Simulation summary

ZrTi4N5 (No. 87) by MACE-MPA-0 (machine-learned potential) → unit cell volume 203.7 Å³, number of formula units Z 2, volume per atom 10.19 Å³
V5Ge3B (No. 193) by DFT-r2SCAN → volume of the unit cell (Z = 2) 229.0 Å³